Simulation summary

When BaPt2GeBi in P21/m is calculated with r2SCAN, the quadrupole coupling size (Ge) is 32.8 MHz, the highest NQR line (Ge) is 5.03 MHz, the field gradient Vzz (Bi) is -42.1 ×10²¹ V/m², the field gradient's asymmetry (Bi) is 0.28, the quadrupole coupling size (Bi) is 430 MHz and the highest NQR line (Bi) is 71.2 MHz.